{"compound": "ScZr2Mn", "space_group": "I4/mmm", "method": "r²SCAN", "electrons per atom (filled shells, Sc 3d)": 1.8, "band centre from the Fermi level (filled shells, Sc 3d) [eV]": -1.19, "electrons per atom (filled shells, Zr 4d)": 3.3, "band centre from the Fermi level (filled shells, Zr 4d) [eV]": -1.19, "electrons per atom (filled shells, Mn 3d)": 5.5, "band centre from the Fermi level (filled shells, Mn 3d) [eV]": -2.91}